Calculated properties

r2SCAN+rVV10 run on trigonal WTa2Te4Se2 [No. 156] finished: unit-cell volume (9 atoms) = 232.4 Å³
rVV10 run on orthorhombic MoZrTe4 [No. 59] finished: cell volume (12 atoms) = 344.8 Å³
MACE-MPA-0 (a learned potential that was trained on PBE), at its own relaxed structure and not DFT's run on MoPt [Pmma] finished: cell volume V (Z = 2) = 60.80 Å³, volume per atom = 15.20 Å³
HSE06 run on triclinic Al2Si2O7 [No. 2] finished: unit cell volume (Z = 1) = 114.8 Å³